Computed values

Crystal & Space group & Case & Functional & Result & measured \\
\hline
AgHCO3 & P-1 & - & r²SCAN+D4 & crystal density 4.43 g/cm³; E_compound − E_competing phases -13 meV atom⁻¹ & - \\
CCaO6S & C2/c & - & DFT (r2SCAN) & crystal density 2.19 g/cm³; cohesion energy 5.28 eV/atom & - \\
Ga2S5Si & Imm2 & - & DFT (r2SCAN) & crystal density 3.12 g/cm³; E_compound − E_competing phases 32 meV atom⁻¹ & - \\
zinc indium telluride & I-42m & - & DFT (r2SCAN) & crystal density 5.54 g/cm³; E_compound − E_competing phases -21 meV atom⁻¹; cohesion energy 2.70 eV/atom & ZnIn2Te4 (defect chalcopyrite, I-4): density = 5.83 g/cm³ \\
B4HfU2 & Immm & NM calculation & DFT (r2SCAN) & crystal density 14.05 g/cm³; cohesion energy 6.53 eV/atom; DOS at EF 0.895 per eV per atom & - \\
Ba4NiO8Sb & Cmmm & - & r²SCAN+U & crystal density 6.52 g/cm³; E_compound − E_competing phases -27 meV atom⁻¹ & - \\
F5FeNi2O & Pca2_1 & - & r²SCAN+U & crystal density 4.81 g/cm³; E_compound − E_competing phases 7 meV atom⁻¹ & - \\
Be3Cu & P6_3/mmc & - & DFT (r2SCAN) & crystal density 4.27 g/cm³; E_compound − E_competing phases 53 meV atom⁻¹; cohesion energy 3.89 eV/atom; DOS at EF 0.20 per eV per atom & - \\